orthorhombic VAgAu₄ (space group No. 47) by r2SCAN → plasma frequency 3.94 eV, rms Fermi velocity 4.79 ×10⁵ m/s, resistivity times mean free path 16.9 ×10⁻¹⁶ Ω m², lowest plasma frequency 3.79 eV, highest plasma frequency 4.13 eV, resistivity times mean free path along best axis 14.1 ×10⁻¹⁶ Ω m²
trigonal hafnium tungstate (space group No. 164) by r²SCAN+rVV10 → formation energy -2.7 eV per atom
orthorhombic LuNbN₂ (space group No. 62) by r2SCAN → bulk modulus 230 GPa
tetragonal Ni₂AuAl (space group No. 123) by HISS (remark: without LO-TO splitting) → highest zone-center phonon frequency 273 cm⁻¹
orthorhombic WMoO₆ (space group No. 38) by r2SCAN → hole mass (along c) 1.7 m_e, hole mass (along a) 1.7 m_e, hole mass (along b) 1.8 m_e
hexagonal Ti₃GeN₂ (space group No. 194), temperature: 300 by PET-MAD, anharmonic (SCPH), static frequency at 300 K, on a structure that the potential relaxed and DFT didn't → static frequency of the lowest optical mode at Γ at 300 K by SCPH in a learned potential 80 cm⁻¹
tetragonal AuZn₂Ga(110) (space group No. 123), 4.9 Å film by r2SCAN → theoretical band gap 0.0 eV
CdZnS2 (space group P-4m2) by r2SCAN → electron density of states mass 0.18 m_e, effective density of conduction states at 300 K 1.9e+18 per cm³, distance to the next conduction band 1.92 eV, hole mass 0.74 m_e, hole density of states mass 1.5 m_e, effective density of valence states at 300 K 4.6e+19 per cm³
orthorhombic CaY₂Se₄ (space group No. 74), at 300 K by r²SCAN+rVV10 → frequency below which heat is carried in 100 nm grains (50%) 64 cm-1, frequency below which heat is carried in 100 nm grains (90%) 152 cm-1
KAgSc2V4O14 (space group P2) by HSE06 → net magnetic moment 0.0 μB per atom
monoclinic Ir₂Rh₂Cu (space group No. 8) by r2SCAN → lowest optical phonon at the zone centre (negative if imaginary) 142.9 cm⁻¹
tetragonal MnNi₅Sb (space group No. 123) by r2SCAN → quadrupole coupling size (Sb) 119 MHz, highest NQR line (Sb) 35.7 MHz
hexagonal Nb₃AlC₂ (space group No. 194) by r2SCAN → superconducting gap 0.084 meV, London penetration depth 98 nm, coherence length 600 nm, Sommerfeld coefficient with phonon enhancement 5.1 mJ/(K² mol of formula units), states of both spins at Fermi level 0.26 per eV per atom, plasma energy 2.4 eV
tetragonal Cs₂Hg₂CrBr₄ (space group No. 139) by r²SCAN+rVV10 shifted to the HSE06 gap → refractive index at 589 nm (across c) 2.11, refractive index at 589 nm (along c) 2.67
orthorhombic BaCaSn (space group No. 62), valence-band holes by r²SCAN + SOC (remark: The undoped crystal's own electrons and holes change the coefficient by 10 μV/K or more up to 10¹⁹ per cm³ at 600 K and up to 10²⁰ at 900 K, and the second set's often at heavier doping and lower temperature too. Those values, of which some even have their sign reversed, hang on the gap, and on giving electrons and holes the same relaxation time. r2SCAN usually makes a gap too narrow. HSE06 gives these bands a gap of 0.57 eV) → Seebeck coefficient at 900 K (doping 1e+18 per cm³) -162 μV/K, Seebeck coefficient at 900 K (doping 1e+19 per cm³) 20 μV/K, Seebeck coefficient at 900 K (doping 1e+20 per cm³) 290 μV/K, Seebeck coefficient at 900 K (doping 1e+21 per cm³) 132 μV/K
BaMgNiF6 (space group P-31c) by r²SCAN+U (remark: without LO-TO splitting) → highest zone-center phonon frequency 528 cm⁻¹
tetragonal BaAl₂Se₄ (space group No. 97) by PET-OMat-S+D3(BJ) (machine-learned potential) → elastic constant C44 21.34 GPa, Poisson's ratio (Hill average) 0.255, longitudinal speed of sound in a polycrystal 3.706 km/s, transverse speed of sound in a polycrystal 2.127 km/s, elastic Debye temperature 230.8 K
cubic BaTaF₇ (space group No. 205) by r2SCAN → volume 14 Å³ per atom
CaLaO(BO3) (space group Pnma) by r2SCAN → rms displacement at 298 K (B, a) 0.079 Å, rms displacement at 298 K (B, b) 0.091 Å, rms displacement at 298 K (B, c) 0.078 Å, rms displacement at 298 K (O, a) 0.087 Å, rms displacement at 298 K (O, b) 0.116 Å, rms displacement at 298 K (O, c) 0.087 Å
Ti2NbN3 (space group Immm) by r2SCAN → interband ε2 (3 eV) 2.3, interband ε2 (5 eV) 5.5
tetragonal strontium thioaluminate (space group No. 97), -1.6% biaxial strain in the (110) plane by PBEsol+D3(BJ) → volume 21 Å³ per atom
tetragonal Rh₃PtGa₄ (space group No. 139) by r2SCAN → states at the Fermi level 0.55 per eV per atom
orthorhombic Cd₂ZnSe₃(100) (space group No. 44) by r2SCAN → surface ionization energy 5.9 eV
orthorhombic TiNiRhPt (space group No. 47) by r2SCAN → electrons per atom (filled shells, Ti 3d) 2.8, band centre from the Fermi level (filled shells, Ti 3d) -2.85 eV, electrons per atom (filled shells, Ni 3d) 8.8, band centre from the Fermi level (filled shells, Ni 3d) -1.99 eV, electrons per atom (filled shells, Rh 4d) 8.3, band centre from the Fermi level (filled shells, Rh 4d) -2.96 eV